Computed values

* MnAl2Si (P63/mmc): DFT-PBEsol cell volume V 108.4 Å³, number of atoms in the cell 8
* anatase (titanium dioxide): AM05 unit cell volume 136.4 Å³, number of formula units Z 4, volume per atom 11.36 Å³
* γ-tellurium dioxide (P2_12_12_1): DFT-PBE volume of the unit cell (Z = 4) 202.5 Å³
* LaPtGa2Ge (Fmm2): SevenNet-l3i5 (machine-learned potential) unit-cell volume (Z = 4) 408.3 Å³
* MnHfVO8 (P-1): r2SCAN+rVV10 cell volume 349.8 Å³, number of formula units Z 2
* antimony selenoiodide (SbSeI) (F-43m): DFT-r2SCAN unit cell volume (Z = 16) 1781 Å³
* IrAgCu2 (P4/mmm): HISS unit cell volume (Z = 1) 55.25 Å³
* Cs2MnV2O6Br2 (Cmm2): r2SCAN+U unit cell volume (Z = 2) 579.3 Å³
* CuTaS2 (R3m): DFT-r2SCAN volume of the unit cell (hexagonal axes) 195.2 Å³, number of formula units Z 3
* Zr2WMoN4 (Cm): DFT-PBEsol cell volume (16 atoms) 174.6 Å³
* Bi3AsTe3 (R3m): r2SCAN+rVV10 volume of the conventional unit cell (hexagonal axes) 682.5 Å³, number of formula units Z 3, volume per atom 32.50 Å³
* As2TeSe2 (P2_1/c): r2SCAN+D4 unit-cell volume 561.8 Å³, number of atoms in the cell 20